Simulation summary

crystal & symmetry & system & theory & vacuum work function [eV] \\
\hline
WAg & Cmme & (100) face, 9.4 Å film & HSE06 hybrid DFT & 3.94 \\